Simulation summary

formula & space group & system & method & result \\
\hline
orthorhombic InTaO4 (indium tantalate) & Pnc2 & - & r2SCAN & hole effective mass along the c axis 1.1 m0; effective hole mass parallel to a 3.1 m0; effective mass of holes in the b direction 8.9 m0 \\
trigonal Cd3HgZn2Te6 & P3m1 & at 0.5 GPa & MVS & theoretical minimum direct band gap 1.883 eV \\
Mg2SnSiP4 & I-4 & - & r2SCAN shifted to the HSE06 gap & theoretical optical absorption onset relative to Eg 0.48 eV; direct absorption onset at α = 10 μm⁻¹ 3.02 eV; direct absorption coefficient at 589 nm 0.00 per μm; theoretical maximum power conversion efficiency of a 0.5 μm thick solar cell from direct absorption 7.2 % \\
RbAlF4 & P4/mbm & - & r2SCAN+rVV10 & maximum acousto-optic figure of merit M2 for longitudinal waves 0.79 10⁻¹⁵ s³/kg; highest value of the Brillouin figure n⁷p²/(ρv) 28.3 10⁻⁹ m² s/kg; pressure derivative of the average refractive index (dn/dP) 4.80 10⁻³ per GPa; max. stress optical coefficient (SOC) 0.88 per TPa \\